DFT results

compound & symmetry & theory & remark & result \\
\hline
TlAlS2 & I4/mcm & r²SCAN & - & conventional cell volume 397.7 Å³; number of formula units Z 4 \\
WReS$_{2}$Se$_{2}$ & P3m1 & PBE+D3(BJ) & - & unit cell volume (Z = 1) 109.3 Å³ \\
anti-CdCl2-type cesium oxide & R$\bar{3}$m & RPBE & doubtful: it relaxed to a cell whose proportions differ from the given one's by over 8% & unit cell volume (hexagonal axes, 9 atoms) 422.3 Å³ \\
TlY$_{2}$CoO$_{5}$ & Immm & r²SCAN & - & unit cell volume (18 atoms) 234.0 Å³ \\
BaRhInGe & P4/nmm & r²SCAN & - & volume of the unit cell (Z = 2) 219.1 Å³ \\
La2NiZn & Amm2 & AM05 & - & unit-cell volume (Z = 2) 188.3 Å³ \\
Ti6ZnSb & P-6m2 & r²SCAN & - & unit cell volume (Z = 1) 135.4 Å³ \\
L12-ordered CoPt$_{3}$ & - & r²SCAN & - & cell volume V (Z = 1) 57.98 Å³ \\
Gd$_{2}$YMg$_{3}$AgAu$_{2}$ & Amm2 & r²SCAN & - & unit-cell volume 417.2 Å³; number of atoms in the cell 18 \\
V$_{2}$O(PO$_{4}$) & Fddd & GGA-PBE & - & cell volume V 727.0 Å³; number of atoms in the cell 64 \\
SrMnHf$_{2}$O$_{6}$ & Cmcm & r2SCAN+U & - & cell volume V (40 atoms) 509.2 Å³ \\
Mg$_{4}$PdAg & F$\bar{4}$3m & r²SCAN & - & unit cell volume (Z = 16) 1824 Å³ \\
MoWC2 & P-6m2 & GGA-PBEsol & - & conventional cell volume 40.89 Å³; number of formula units Z 1 \\
Ga$_{4}$TeSe$_{2}$S & Cm & PET-OMat-S (machine-learned potential) & - & unit-cell volume 407.4 Å³; number of formula units Z 2; volume per atom 25.46 Å³ \\
Cd$_{2}$Hg$_{2}$ZnTe$_{5}$ & R3m & GGA-PBE & - & cell volume V (hexagonal axes) 1058 Å³; number of atoms in the cell 30 \\
Be$_{5}$Ge$_{2}$Si$_{3}$N$_{10}$ & P2$_{1}$ & r²SCAN & - & unit-cell volume 345.6 Å³; number of atoms in the cell 40 \\
PbCN2 & Pnma & r2SCAN+rVV10 & - & unit cell volume 248.3 Å³; number of atoms in the cell 16 \\
TiMnIrNi & Pmmm & r²SCAN & not the ground state & cell volume (Z = 1) 53.93 Å³ \\
Cr$_{2}$GeO$_{5}$ & I4$_{1}$/amd & r2SCAN+U & - & conventional cell volume 369.3 Å³; number of atoms in the cell 32 \\
K2PuHfO6 & Fm-3m & r²SCAN & - & unit-cell volume (Z = 4) 571.6 Å³ \\
Sn5S3Te2 & I4/mmm & LDA & - & unit cell volume 521.4 Å³; number of atoms in the cell 20 \\
Hf$_{3}$Co$_{2}$Pt$_{2}$Si$_{5}$ & Pmm2 & GGA-PBEsol & - & volume of the conventional unit cell 195.3 Å³; number of atoms in the cell 12; volume per atom 16.27 Å³ \\
Cu2ZnGeTeS3 & Cm & HSE & - & cell volume V 333.1 Å³; number of formula units Z 2; volume per atom 20.82 Å³ \\
Ta3SIBr6 & P3m1 & r2SCAN+rVV10 & - & unit cell volume (Z = 1) 283.7 Å³ \\
MnCoNi$_{2}$Te$_{8}$ & C2/m & rVV10 & not the ground state & unit-cell volume 592.6 Å³; number of atoms in the cell 24; volume per atom 24.69 Å³ \\
SiTeSe & C2/m & r2SCAN+rVV10 & - & cell volume V 353.6 Å³; number of atoms in the cell 12 \\
wurtzite beryllium sulfide & - & PET-OMat-S (machine-learned potential) & - & volume of the unit cell 58.13 Å³; number of formula units Z 2 \\
W$_{4}$Mo$_{3}$N$_{7}$ & P$\bar{6}$m2 & r²SCAN & - & unit-cell volume (14 atoms) 143.1 Å³ \\
Mg$_{2}$Ti$_{2}$Se$_{5}$ & P1 & r2SCAN+rVV10 & - & volume of the conventional unit cell (Z = 6) 1114 Å³ \\
Hf$_{9}$Zr$_{5}$Ge$_{2}$O$_{32}$ & P1 & HSE & - & unit cell volume 556.8 Å³; number of atoms in the cell 48 \\
SrCu & P6$_{3}$/mmc & GGA-PBEsol & - & cell volume 238.1 Å³; number of formula units Z 4 \\
Na$_{2}$C$_{12}$(BH$_{4}$) & P3m1 & r2SCAN+rVV10 & - & unit cell volume (Z = 1) 173.1 Å³; volume per atom 9.110 Å³ \\